First-principles data

compound	symmetry	theory	result
Nd6CO7	P312	DFT (r2SCAN)	unit-cell volume (14 atoms) 245.6 Å³; volume per atom 17.54 Å³
ZrPtSi	Pnma	DFT (PBEsol)	unit-cell volume 192.8 Å³; number of atoms in the cell 12; volume per atom 16.07 Å³
Ni6GeSi	P4/mmm	DFT (PBEsol)	unit-cell volume (8 atoms) 85.45 Å³
HfAgGe2	P4/nmm	SevenNet-l3i5 (machine-learned potential)	unit-cell volume 146.8 Å³; number of atoms in the cell 8
RuO2	Pa-3	vdW-DF2	unit-cell volume 124.0 Å³; number of atoms in the cell 12
Sc4AlN5	C2/m	DFT-LDA	unit-cell volume 207.9 Å³; number of formula units Z 2
In2Al3As3P2	Imm2	DFT (r2SCAN)	unit-cell volume 479.1 Å³; number of formula units Z 2; volume per atom 23.96 Å³
TaTiSi4	Amm2	DFT (r2SCAN)	unit-cell volume 173.4 Å³; number of formula units Z 2